Calculated properties

At the PBEsol level, SnMgPb2Te4 [R3m, no. 160] shows a unit cell volume (hexagonal axes) of 743.9 Å³, a number of formula units Z of 3 and a volume per atom of 30.99 Å³.

According to HSE06, SnPb4Se3Te2 [R-3m, no. 166] has a unit cell volume (hexagonal axes, 30 atoms) of 927.5 Å³.

According to r2SCAN, Ag2GeAsSe4 [P1, no. 1] has a unit cell volume of 181.0 Å³ and a number of atoms in the cell of 8.

According to r2SCAN, Zn2CdMg2PbSe6 [Cm, no. 8] has a unit cell volume of 632.3 Å³ and a number of atoms in the cell of 24.